Computed values

When amorphous Zn0.8Hf0.2O1.2/GaN is calculated with dielectric-dependent PBE0 (remark: a learned potential made the glass), the computed gate dielectric bandgap is 4.005 eV.
When holes in In5CuSe4S4 in P-42m, #111 is calculated with r2SCAN + spin-orbit coupling (remark: The undoped crystal's own electrons and holes change the coefficient by 10 μV/K or more up to 10¹⁹ per cm³ at 600 K and up to 10²⁰ at 900 K, and the second set's often at heavier doping and lower temperature too. Those values, of which some even have their sign reversed, hang on the gap, and on giving electrons and holes the same relaxation time. r2SCAN usually makes a gap too narrow. HSE06 gives these bands a gap of 1.34 eV; The holes are so heavy that they may hop rather than move in bands, which the calculation assumes), the maximum S²σ/τ at 900 K is 16 ×10¹⁰ W/(m K² s).
We ran r²SCAN on ordered Cu4Se1.5S1.5 in R-3m, #166 and found that its ε1 at 633 nm is 1.5 and its Im(ε) at 633 nm is 1.1.
When HfAg3F7 in Cm, #8 is calculated with r²SCAN, the ν of the strongest IR band is 424 cm-1, the maximum IR mode intensity is 408 km/mol, the IR intensity summed over all modes is 2468 km/mol and the frequency of the highest polar LO mode is 559 cm-1.
When amorphous Si74C20N6 at 2.515 g/cm³ is calculated with r2SCAN+rVV10 (remark: a learned potential made the glass), the Cahill-Watson-Pohl minimum thermal conductivity at T = 300 K is 1.3 W/mK, the high-temperature limit of the Cahill-Pohl minimum thermal conductivity is 1.6 W/mK, the longitudinal sound velocity vl is 8.43 km s⁻¹ and the shear wave velocity is 5.10 km s⁻¹.
When CuTi2Ge2 in C2/m, #12 is calculated with r²SCAN, the Ti 3d partial density of states at the Fermi level per eV per Ti atom is 1.09, the Cu 3d partial density of states at the Fermi level per eV per Cu atom is 0.12, the Ge 4s partial density of states at the Fermi level per eV per Ge atom is 0.010 and the Ge 4p partial density of states at the Fermi level per eV per Ge atom is 0.12.
We ran HISS on Zn3Rh2La in P6/mmm, #191 (+2% uniaxial strain along [1-100]) and found that its computed band gap is 0.00 eV.
We ran r²SCAN on CaCo3Cu5 in P3m1 and found that its mean atomic volume is 13.4 Å³ per atom.
When n-type carriers in scheelite-type silver(I) perrhenate is calculated with HSE06 + spin-orbit coupling, the maximum S²σ/τ at 300 K is 8.6 ×10¹⁰ W/(m K² s), the maximum S²σ/τ at 600 K is 19 ×10¹⁰ W/(m K² s) and the maximum S²σ/τ at 900 K is 28 ×10¹⁰ W/(m K² s).
When CrLa2O2Se2 in P-1, #2 is calculated with r²SCAN, the O 2p electron count per atom (filled states) is 4.8, the O 2p-band center vs. VBM (occupied states) is -4.75 eV, the Se 4p electron count per atom (filled states) is 4.7 and the Se 4p-band center vs. VBM (occupied states) is -3.08 eV.
We ran r²SCAN on Au8Ca3Si3 in C2/m, #12 and found that its formation energy from the elements is -0.54 eV atom⁻¹.
When MgCdHg3O5 in P1 is calculated with r²SCAN, the maximum zone-centre phonon frequency ω_max of the modelled cell is 611.3 cm-1.
We ran r²SCAN on SrAs2P in C2/m, #12 and found that its mean atomic volume is 24.5 Å³ per atom.
When InGaTe3 in Cc is calculated with r2SCAN+rVV10, the Ga quadrupolar coupling constant CQ (absolute value) is 16.5 MHz and the highest NQR transition frequency for Ga is 8.39 MHz.
When MgTiCuZn in F-43m (+2% biaxial strain in the (110) plane) is calculated with GGA-PBEsol (remark: without LO-TO splitting), the top zone-centre optical mode is 292 cm-1.
When Cu3(PO4)2 in P-1 is calculated with r²SCAN, the ratio of bulk modulus to shear modulus is 1.59, the longitudinal sound velocity vL is 5.62 km s⁻¹, the shear sound velocity is 3.29 km s⁻¹, the vm is 3.65 km s⁻¹, the characteristic Debye temperature Θ is 489 K and the theoretical minimum κL is 1.4 W/mK.
We ran r2SCAN+rVV10 on NpCe3K3S8 in R-3m, #166 and found that its mean atomic volume is 29.4 Å³ per atom.
When KCsSiOSe2 in P-1, #2 is calculated with r2SCAN+rVV10, the mean atomic volume is 29.1 Å³ per atom.
When the (001) surface of In2GeTe in I-42d (ending in half a plane of In over GeTe, from the bulk band edges) is calculated with HSE, the surface electron affinity (EA) is 4.17 eV.
When schafarzikite-type MnSb2O4 is calculated with r2SCAN+U, the formation energy from the elements is -1.67 eV atom⁻¹.
We ran HSE06 + spin-orbit coupling on n-type carriers in Mg3TeSe2 in Cc, #9 and found that its Seebeck coefficient at 600 K and a carrier concentration of 1e+18 cm⁻³ is -378 μV K⁻¹, its Seebeck coefficient at 600 K and a carrier concentration of 1e+19 cm⁻³ is -191 μV K⁻¹ and its Seebeck coefficient at 600 K and a carrier concentration of 1e+20 cm⁻³ is -75 μV K⁻¹.
When BiCdSrK2Sb in Pmc21, #26 is calculated with r2SCAN+rVV10, the formation energy from the elements is -0.74 eV atom⁻¹.
When BaAl2O4 (barium monoaluminate) in Ama2, #40 (+2% biaxial strain in the (001) plane) is calculated with GGA-PBEsol, the lowest zone-center optical phonon frequency (negative if imaginary) is 29.00 cm-1, the orientationally averaged electronic relative permittivity εr,∞ is 3.081 and the n_avg (long-wavelength limit, mean over directions) is 1.755. When unstrained BaAl2O4 (P63) is measured, the refractive index is 1.683 (at 589 nm).
When Mg6SeS5 in C2/m is calculated with r²SCAN, the mh at 7° to the (100) plane normal is 0.73 mₑ, the hole mass 7° off the c-axis is 1.3 mₑ and the hole effective mass along the b axis is 1.4 mₑ.